Computed values

Task: estimate the r²SCAN result for La2Ga2ZnCd (P-3m1).
Answer: volume of the conventional unit cell (12 atoms) 295.3 Å³

Task: estimate the HISS result for Cu2CdSnTeS3 (Cm).
Answer: volume of the conventional unit cell (16 atoms) 372.2 Å³